{"compound": "Ba₆CoSc₂Ta₃O₁₈", "space_group": "P-3m1, trigonal", "method": "the Bethe-Salpeter equation (on r²SCAN's bands)", "Bethe-Salpeter binding energy E_b of the first singlet exciton [eV]": 1.882, "energy of the lowest singlet exciton relative to the lowest triplet [meV]": 684.1}